Calculated properties

Q: What does r2SCAN+U give for a Ti15TaO32(201) slab [P-4m2] (outermost layer 8 O, subsurface Ti7Ta)?
A: The WF is 4.22 eV.

Q: What does DFT (PBEsol) give for DyLu3Hg4 [Im-3m] (remark: 4f moments left out)?
A: The magnetic moment is 0.00 μB/atom.

Task: estimate the HSE06 with spin–orbit coupling result for holes in BiTiNbO6 [P1].
Answer: thermoelectric power at 900 K and a carrier density of 1e+18 cm⁻³ 759 uV/K, thermoelectric power at 900 K and a carrier density of 1e+19 cm⁻³ 560 uV/K, thermoelectric power at 900 K and a carrier density of 1e+20 cm⁻³ 362 uV/K and thermoelectric power at 900 K and a carrier density of 1e+21 cm⁻³ 162 uV/K

Q: What does HSE06 hybrid DFT give for electrons in SmN [Fm-3m]?
A: The thermoelectric power at 900 K and a carrier density of 1e+18 cm⁻³ is -253 uV/K, the thermoelectric power at 900 K and a carrier density of 1e+19 cm⁻³ is -349 uV/K and the thermoelectric power at 900 K and a carrier density of 1e+20 cm⁻³ is -180 uV/K.